Calculated properties

Within r2SCAN+rVV10, PbIn₂Te₃ (Immm) is found to have a net magnetic moment of 0.00 μB per formula unit.

Within r²SCAN, Mo₉Ge (I4₁/a) is found to have a total moment μ_tot of 0.00 μB per formula unit.

CsRb₃Gd₄Se₈ (R3̄m) was studied in r²SCAN (remark: another spin order may be lower), where its net moment equals 28.0 μB/formula unit.

Within r²SCAN, Nb₁₂Ga₃Sb (Pmmm) is found to have a net moment per formula unit of 0.00 μB.

Within r2SCAN+U, CrVO₄ (Cc) is found to have a net magnetic moment of 3.0 μB per formula unit.

Within r²SCAN, SrMgAu (Pnma) is found to have a net moment per formula unit of 0.00 μB.

BaSrSiO4 (P212121) was studied in GGA-PBEsol, where its magnetic moment per formula unit equals 0.00 μB.

NbNiAl (F4̄3m) was studied in r²SCAN, where its net moment equals 0.00 μB/formula unit.

Within LDA (VWN), Heusler MnNi2Sb (Fm-3m) is found to have a net magnetic moment of 3.89 μB per formula unit.

NiFeReO₆ (P4₂nm) was studied in r2SCAN+U, where its M_tot per f.u. equals 3.00 μ_B.

RuSbTe₄ (Pm) was studied in r2SCAN+rVV10, where its M_tot per f.u. equals 0.00 μ_B.

Within rev-vdW-DF2, Sb₈O(NO₃)(PO₄)₇ (Cm) is found to have a magnetic moment per formula unit of 0.00 μB.